DFT results

compound  symmetry  functional  conventional cell volume [Å³]  number of formula units Z  volume per atom [Å³]
orthorhombic VRuO4  No. 65  DFT-PBE  122.9  2  10.24
triclinic Fe4As3PSe4  No. 1  hybrid DFT (HSE06)  180.8  1  15.07